Calculated properties

At the PBEsol level, tetragonal CaFeO4 (I41/a) shows a volume of the unit cell (24 atoms) of 289.4 Å³.
According to SevenNet-0 (machine-learned potential), trigonal Zr3Hf2AlC2 (P3m1) has a unit cell volume (8 atoms) of 145.1 Å³ and a volume per atom of 18.14 Å³.